Calculated properties

La2Cu5Zn12 (space group R-3m) was studied in r²SCAN, where its total magnetic moment per formula unit equals 0.00 μB.

Mg2MoO5 (space group C2/c, no. 15) was studied in GGA-PBE, where its net magnetic moment equals 0.00 μB per formula unit.